Computed values

TaW8 (101) (I4/mmm); r2SCAN+rVV10; E_surf 4.41 J/m²
ZnGe2(NH3)2(CH3)2SeS3 (001) (P1); r²SCAN; E_surf 0.13 J/m²
Al2SiTe (010) (Pna21); r2SCAN+rVV10; E_surf 0.76 J/m²
zinc telluride (211); r2SCAN+rVV10; E_surf 0.61 J/m² [experiment: ZnTe (F-43m): surface energy = 0.56 J/m² ((110) face, fracture energy, fracture experiments)]
MnGa (Pmma), (001) surface; r²SCAN; E_surf 1.15 J/m²
CaAl2Te4 (100) (P4/nbm), 4.0 Å thick film; r2SCAN+D4 (remark: doubtful: it includes the strain energy of another functional's geometry); E_surf 0.27 J/m²
Pr3OsSi (Fmmm), (010) surface; r²SCAN (remark: perhaps lowered by a distortion); E_surf 0.74 J/m²
LiSiON (Pca21), (010) surface; r²SCAN; E_surf 0.74 J/m²
β-sodium ferrite (100); r²SCAN; E_surf 1.10 J/m²
Ag2Ti4O9 (0001) (P-3c1); r²SCAN (remark: may be polar); E_surf 1.75 J/m²
HfPt8 (I4/mmm), (100) surface, 8.4 Å film; HSE06 (remark: doubtful: it includes the strain energy of another functional's geometry); E_surf 2.23 J/m²
HfGe (100) (Fm-3m); r²SCAN; E_surf 1.00 J/m²
Nd2Ni2In (P4/mbm), (201) surface, ending in Ni over Nd; r²SCAN; E_surf 1.04 J/m²
Al6Sb4Te3 (100) (Imm2); r2SCAN+rVV10; E_surf 0.58 J/m²
SC16 gallium monoarsenide (001), 6.9 Å thick film; WC (remark: doubtful: it includes the strain energy of another functional's geometry); E_surf 0.38 J/m² [experiment: GaAs (F-43m): surface energy = 0.76 J/m² ((110) face, fracture surface energy)]
MoTcB4 (012) (Pmmn); r²SCAN; E_surf 3.10 J/m²